Calculated properties

ordered KNa₀.₅Li₀.₅Se (P4̄m2, No. 115) was studied in PBEsol, where its maximum zone-centre phonon frequency ω_max of the modelled cell equals 296.2 cm⁻¹.
K₂TlNbBr₈ (P1̄, No. 2) was studied in r2SCAN+rVV10, where its E_above_hull equals 50 meV per atom, its cohesive energy of the solid equals 3.19 eV atom⁻¹, its density ρ equals 4.25 g/cm³ and its formation energy E_f calculated with spin–orbit coupling (SOC) equals -1.269 eV atom⁻¹.